W2MoO9 (Cmmm), +3% biaxial strain in the (010) plane, other dimensions held by DFT-PBEsol -> mean in-plane stress, positive in tension 13.12 GPa